Computed values

r2SCAN+rVV10 run on GeO (germanous oxide) (space group Imm2, No. 44) finished: V/N = 19.8 A^3/atom